{"formula": "Ag₄F₁₂K₃", "sg": "Im3̄, cubic", "xc": "r2SCAN", "ΔE_f [eV/atom]": -1.89}
{"formula": "chalcopyrite GeN₂Zn", "xc": "r2SCAN", "ΔE_f [eV/atom]": -0.33}
{"formula": "BaPbBr", "sg": "R-3m", "xc": "r2SCAN+D3(BJ)", "volume per atom [Å³/atom]": 37.4}
{"formula": "SrHfSiO5", "sg": "C2/c", "xc": "HSE06", "computed smallest direct gap [eV]": 6.52, "computed E_g (with SOC) [eV]": 6.45, "computed min. direct gap (incl. SOC) [eV]": 6.50}
{"formula": "TmP5", "sg": "P21/m", "case": "holes", "xc": "r2SCAN with spin–orbit coupling", "remark": "The undoped crystal's own electrons and holes change the coefficient by 10 μV/K or more up to 10¹⁹ per cm³ at 600 K and up to 10²⁰ at 900 K, and the second set's often at heavier doping and lower temperature too. Those values, of which some even have their sign reversed, hang on the gap, and on giving electrons and holes the same relaxation time. r2SCAN usually makes a gap too narrow. In the DFT code and without spin-orbit coupling, HSE06 gives these bands a gap of 0.69 eV", "Seebeck coefficient at 300 K and a carrier concentration of 1e+18 cm⁻³ [uV/K]": 445, "Seebeck coefficient at 300 K and a carrier concentration of 1e+19 cm⁻³ [uV/K]": 254, "Seebeck coefficient at 300 K and a carrier concentration of 1e+20 cm⁻³ [uV/K]": 99, "Seebeck coefficient at 300 K and a carrier concentration of 1e+21 cm⁻³ [uV/K]": 51}
{"formula": "Bi2TeO6", "sg": "P21/c", "case": "at 300 K", "xc": "r2SCAN", "upper cut-off frequency enclosing 50% of the integrated spectral thermal conductivity κ(ω) [cm-1]": 36, "upper cut-off frequency enclosing 90% of the integrated spectral thermal conductivity κ(ω) [cm-1]": 150}
{"formula": "ZnC2O4·2H2O", "sg": "C2/c", "xc": "r2SCAN+rVV10", "vib. free energy (50 K) [meV per atom]": 169, "vib. free energy (100 K) [meV per atom]": 168, "vib. free energy (200 K) [meV per atom]": 161, "vib. free energy (298 K) [meV per atom]": 149, "vib. free energy (600 K) [meV per atom]": 88, "vib. free energy (1000 K) [meV per atom]": -36}
{"formula": "Ge₂Pd₃", "sg": "Cmcm, orthorhombic", "xc": "r2SCAN", "R at λ = 450 nm [%]": 52, "R at λ = 550 nm [%]": 57, "R at λ = 633 nm [%]": 58, "R at λ = 650 nm [%]": 59}
{"formula": "Ba3Lu2O7", "sg": "I4/mmm", "case": "+1% biaxial strain in the (110) plane", "xc": "PBEsol", "computed band gap [eV]": 0.00}
{"formula": "Ba₃Fe₂O₉Te", "sg": "P6₃mc, hexagonal", "case": "T/K = 300", "xc": "r2SCAN+U", "intragranular κ_lat along the a axis (grain size 100 nm) [W/(m·K)]": 2.2, "grain-interior phonon thermal conductivity parallel to b at 100 nm grain size [W/(m·K)]": 2.2, "grain-interior phonon thermal conductivity parallel to c at 100 nm grain size [W/(m·K)]": 1.9}
{"formula": "GeBiSiOx glass (Ge:Bi:Si = 60:34:6)", "xc": "r2SCAN+rVV10", "remark": "a learned potential made the glass", "ρ [g/cc]": 5.778, "E [GPa]": 52.826, "average cation coordination": 4.605, "mean bond length [Å]": 1.972, "formation energy per atom (E_form) [eV/atom]": -1.701}
{"formula": "AuMg₆Zn₅", "sg": "P2/m, monoclinic", "xc": "r2SCAN", "Au 5d contribution to N(E_F) in states per eV per Au atom": 0.042, "Zn 3d contribution to N(E_F) in states per eV per Zn atom": 0.004}
{"formula": "FeMnSiTa", "sg": "F4̄3m, cubic", "xc": "r2SCAN", "spin-orbit-corrected cohesive energy E_coh [eV/atom]": 5.31}
{"formula": "GeSiY", "sg": "Cmcm, orthorhombic", "xc": "r2SCAN", "interband contribution to ε_2 at 0.5 eV": 56, "interband contribution to ε_2 at 0.75 eV": 30, "interband contribution to ε_2 at 1 eV": 22, "interband contribution to ε_2 at 1.25 eV": 18, "interband contribution to ε_2 at 1.5 eV": 19, "interband contribution to ε_2 at 2 eV": 14}
{"formula": "C₄H₉B₅La₂O₁₅", "sg": "Cc, monoclinic", "xc": "r2SCAN+rVV10", "hull distance [meV per atom]": 41, "energy of cohesion [eV/atom]": 5.76, "mass density [g/cc]": 3.04}
{"formula": "BaN₄WZr", "sg": "P2₁/m, monoclinic", "xc": "r2SCAN", "stiffness coefficient c11 [GPa]": 197, "stiffness coefficient c12 [GPa]": 31.9, "stiffness coefficient c13 [GPa]": 49.0, "stiffness coefficient c22 [GPa]": 116, "stiffness coefficient c23 [GPa]": 38.4, "stiffness coefficient c33 [GPa]": 166}